First-principles data

* SnNbSc (P4/nmm, No. 129): rev-vdW-DF2 density of states within about 0.2 eV of the Fermi level 1.027 states/eV per atom
* Ag5Au (P4/mmm, No. 123), (110) face, 8.2 Å film: DFT (PBEsol) (remark: doubtful) density of states within about 0.2 eV of the Fermi level 0.305 states/eV per atom
* Sc4SbTe4 (C2/m, No. 12), -1% uniaxial strain along [001]: DFT-LDA density of states within about 0.2 eV of the Fermi level 0.316 states/eV per atom, energy relative to the unstrained cell 0.547 meV/atom, uniaxial stress, positive in tension -0.699 GPa
* TaN (Pm-3m, No. 221): DFT-LDA density of states within about 0.2 eV of the Fermi level 0.726 states/eV per atom